Calculated properties

r2SCAN meta-GGA run on ZrGa(101) surface (I4_1/amd, No. 141), terminated by Ga over Zr and Ga finished: surface energy = 2.16 J/m2